r2SCAN run on LiCu(CN)2 (space group P3m1, #156) finished: E_f = 0.01 eV/atom
r2SCAN run on Mg2TiGeO6 (space group R3) finished: calculated band gap = 3.64 eV